DFT results

Formula	Space group	Method	Cell volume (8 atoms) [Å³]
Sc2PBi	P63/mmc, no. 194	vdW-DF3-opt1	174.7